compound; space group; method; result
strontium lanthanum silicide (SrLaSi3); Cmcm, no. 63; DFT-r2SCAN; "energy above hull 25 meV/atom; cohesive energy 4.56 eV/atom; states at Fermi level 0.46 per eV per atom; unenhanced Sommerfeld coefficient 5.45 mJ/(mol K²); density 4.33 g/cm³"
hafnium zirconium cobalt boride (HfZrCo4B4); P4/mmm, no. 123; DFT-r2SCAN; "energy above hull 19 meV/atom; cohesive energy 6.19 eV/atom; states at Fermi level 0.32 per eV per atom; unenhanced Sommerfeld coefficient 7.4 mJ/(mol K²); density 9.01 g/cm³; formation energy with spin-orbit coupling -0.622 eV/atom"
nickel silicide (Ni7Si); Fm-3m, no. 225; DFT-r2SCAN; "energy above hull 20 meV/atom; cohesive energy 4.85 eV/atom; states at Fermi level 0.85 per eV per atom; unenhanced Sommerfeld coefficient 16.08 mJ/(mol K²); density 8.68 g/cm³"
palladium aluminum antimonide (Pd12AlSb3); P4/mmm, no. 123; DFT-r2SCAN; "energy above hull 48 meV/atom; cohesive energy 4.21 eV/atom; states at Fermi level 0.47 per eV per atom; unenhanced Sommerfeld coefficient 17.6 mJ/(mol K²); density 10.96 g/cm³; formation energy with spin-orbit coupling -0.428 eV/atom"
YAuZn3; P21/m; DFT-r2SCAN; "energy above hull 39 meV/atom; cohesive energy 2.86 eV/atom; states at Fermi level 0.38 per eV per atom; unenhanced Sommerfeld coefficient 4.50 mJ/(mol K²); density 8.95 g/cm³; formation energy with spin-orbit coupling -0.486 eV/atom"
intermetallic Sc6CuAl5; Cmmm, no. 65; DFT-r2SCAN; "energy above hull 23 meV/atom; cohesive energy 4.27 eV/atom; states at Fermi level 0.51 per eV per atom; unenhanced Sommerfeld coefficient 14.3 mJ/(mol K²); density 3.42 g/cm³"
intermetallic VMn2Pd9; P4/mmm, no. 123; DFT-r2SCAN; "energy above hull 6 meV/atom; cohesive energy 4.34 eV/atom; states at Fermi level 0.73 per eV per atom; unenhanced Sommerfeld coefficient 20.6 mJ/(mol K²); density 10.5 g/cm³"
intermetallic BaRh4Bi12; Im-3, no. 204; r2SCAN+rVV10; "energy above hull 0.0 meV/atom; cohesive energy 3.62 eV/atom; states at Fermi level 0.57 per eV per atom; unenhanced Sommerfeld coefficient 22.6 mJ/(mol K²); density 10.94 g/cm³; formation energy with spin-orbit coupling -0.264 eV/atom"
BaYAg10; Pmmm; DFT-r2SCAN; "energy above hull 46 meV/atom; cohesive energy 3.03 eV/atom; states at Fermi level 0.47 per eV per atom; unenhanced Sommerfeld coefficient 13.2 mJ/(mol K²); density 8.41 g/cm³"
intermetallic YMg8Ni4; I4/mmm, no. 139; DFT-r2SCAN; "energy above hull 60 meV/atom; cohesive energy 2.90 eV/atom; states at Fermi level 0.51 per eV per atom; unenhanced Sommerfeld coefficient 15.5 mJ/(mol K²); density 3.81 g/cm³"
UCoSiC; P4/nmm, no. 129; DFT-r2SCAN; "energy above hull 24 meV/atom; cohesive energy 6.08 eV/atom; states at Fermi level 0.12 per eV per atom; unenhanced Sommerfeld coefficient 1.08 mJ/(mol K²); density 10.17 g/cm³; formation energy with spin-orbit coupling -0.493 eV/atom"
Sc2Po3; C2/m, no. 12; r2SCAN+rVV10; "energy above hull 0.0 meV/atom; cohesive energy 4.26 eV/atom; states at Fermi level 0.02 per eV per atom; unenhanced Sommerfeld coefficient 0.25 mJ/(mol K²); density 7.47 g/cm³; formation energy with spin-orbit coupling -1.001 eV/atom"